First-principles data

rev-vdW-DF2 predicts that SnS (P4/nmm) has a cell volume V of 100.7 Å³ and a number of atoms in the cell of 4. optB88-vdW gives RhAgCs₂Cl₆ (P3̄m1) a unit cell volume of 283.6 Å³ and a number of formula units Z of 1. DFT (r2SCAN) gives gupeiite (triiron silicide) a unit cell volume (Z = 4) of 177.6 Å³. rVV10 gives beta-diarsenic tritelluride (R3̄m) (remark: doubtful: two programs disagree under rVV10) a volume of the conventional unit cell (hexagonal axes) of 436.7 Å³, a number of formula units Z of 3 and a volume per atom of 29.12 Å³. DFT (PBE) predicts that ZnNi₂LaSi (I4mm) has a cell volume V of 171.3 Å³ and a number of atoms in the cell of 10. DFT (r2SCAN) gives Cu₂La₂KAs₃ (P6₃/mmc) a unit cell volume (Z = 2) of 400.0 Å³. DFT (PBE) gives Mo₂P (dimolybdenum phosphide) (I4₁/amd) a volume of the conventional unit cell of 187.3 Å³ and a number of formula units Z of 4. PBE+D3 predicts that MoPt (Pmma) has a unit cell volume of 59.72 Å³ and a number of atoms in the cell of 4. PET-OMat-S (machine-learned potential) predicts that Ca4IBr7 (Cm) has a volume of the unit cell of 851.1 Å³ and a number of formula units Z of 2. PBE+D3(BJ) predicts that 1T-hafnium(IV) selenide (P3̄m1) has a unit cell volume (3 atoms) of 72.60 Å³. r2SCAN+rVV10 gives Al2Sn2O5 (Ccc2) a conventional cell volume (36 atoms) of 584.3 Å³. DFT (PBEsol) predicts that ordered Al₀.₅Ga₀.₅ (Pm3̄m) has a unit-cell volume (2 atoms) of 34.22 Å³. DFT (r2SCAN) predicts that LiClF (I4/mmm) has a volume of the conventional unit cell (Z = 4) of 176.6 Å³ and a volume per atom of 14.72 Å³. DFT (PBEsol) predicts that CdRbBrCl₂ (P4/mbm) has a cell volume (10 atoms) of 283.2 Å³. MACE-MPA-0 (machine-learned potential) gives ScCa₂C₃ (Immm) a cell volume (Z = 2) of 199.8 Å³. optPBE-vdW gives Hg₂BeS₃ (Cmc2₁) a volume of the unit cell of 531.3 Å³ and a number of atoms in the cell of 24.